First-principles data

formula	symmetry	system	method	longest center-to-vertex distance in the Ba coordination polyhedron [angstrom]
In2Ba3As2P2	No. 8	(001) in-plane biaxial strain of +1.5%	DFT-HSE06	3.840